Computed values

We ran DFT-PBEsol on BeCd3Te4 (space group #8) and found that its mean linear expansion coefficient α at 300 K is 5.114 10⁻⁶/K, its average Grüneisen parameter at 300 K is 0.525, its molar heat capacity at constant pressure and 300 K is 190.08 J/(mol K) and its entropy (298.15 K) is 344.32 J/(mol K). When B1 YAs is calculated with DFT-r2SCAN, the mean linear expansion coefficient α at 300 K is 9.543 10⁻⁶/K, the average Grüneisen parameter at 300 K is 1.481, the molar heat capacity at constant pressure and 300 K is 48.10 J/(mol K) and the entropy (298.15 K) is 67.60 J/(mol K). We ran DFT-PBEsol on PtIn2 (space group Fm-3m) and found that its mean linear expansion coefficient α at 300 K is 11.14 10⁻⁶/K, its average Grüneisen parameter at 300 K is 1.942, its molar heat capacity at constant pressure and 300 K is 75.18 J/(mol K) and its entropy (298.15 K) is 128.40 J/(mol K). We ran DFT-r2SCAN on CuInSe2 (space group P-4m2) and found that its mean linear expansion coefficient α at 300 K is 8.201 10⁻⁶/K, its average Grüneisen parameter at 300 K is 0.956, its molar heat capacity at constant pressure and 300 K is 96.32 J/(mol K) and its entropy (298.15 K) is 158.76 J/(mol K). In experiments on CuInSe2 (I-42d), the standard entropy is 163 J/(mol K) (298 K, EMF). In experiments on CuInSe2 (chalcopyrite, I-42d), the linear thermal expansion coefficient is 6.6 10⁻⁶/K (300 K). When rock-salt GaTe is calculated with DFT-r2SCAN, the mean linear expansion coefficient α at 300 K is 25.00 10⁻⁶/K, the average Grüneisen parameter at 300 K is 2.453, the molar heat capacity at constant pressure and 300 K is 52.30 J/(mol K) and the entropy (298.15 K) is 93.16 J/(mol K). Experimentally, GaTe (C2/m) has a heat capacity of 49.4 J/(mol K) (298 K) and a standard entropy of 85.4 J/(mol K) (298 K, calorimetry). We ran DFT-PBEsol on anatase (TiO2) and found that its mean linear expansion coefficient α at 300 K is 4.707 10⁻⁶/K, its average Grüneisen parameter at 300 K is 0.930, its molar heat capacity at constant pressure and 300 K is 56.19 J/(mol K) and its entropy (298.15 K) is 51.72 J/(mol K). Experiment gives TiO2 (I41/amd) a linear thermal expansion coefficient of 10.2 10⁻⁶/K (anatase, polycrystal), a heat capacity of 55.48 J/(mol K) (anatase, 298 K) and a standard entropy of 49.9 J/(mol K) (anatase, 298.15 K). Experiment gives TiO2 (phase not stated) a Grüneisen parameter of 1.72. When Nb3Ir (space group Pm-3n) is calculated with DFT-r2SCAN, the mean linear expansion coefficient α at 300 K is 5.330 10⁻⁶/K, the average Grüneisen parameter at 300 K is 1.612, the molar heat capacity at constant pressure and 300 K is 96.72 J/(mol K) and the entropy (298.15 K) is 131.88 J/(mol K). We ran DFT-r2SCAN on Ag2AlInO4 (space group #12) and found that its mean linear expansion coefficient α at 300 K is 6.343 10⁻⁶/K, its average Grüneisen parameter at 300 K is 1.057, its molar heat capacity at constant pressure and 300 K is 157.68 J/(mol K) and its entropy (298.15 K) is 179.92 J/(mol K).